Calculated properties

Calculations on the (100) half-Heusler ScPdSb surface (space group F-43m) (terminated by a half layer of Pd over ScSb) with r2SCAN yield a surface energy of 1.26 J/m².
Calculations on p-type carriers in SrAgSeF (space group P4/nmm) with r²SCAN with spin–orbit coupling yield a S (600 K, doping 1e+18 cm⁻³) of 658 μV/K, a S (600 K, doping 1e+19 cm⁻³) of 461 μV/K, a S (600 K, doping 1e+20 cm⁻³) of 270 μV/K and a S (600 K, doping 1e+21 cm⁻³) of 113 μV/K.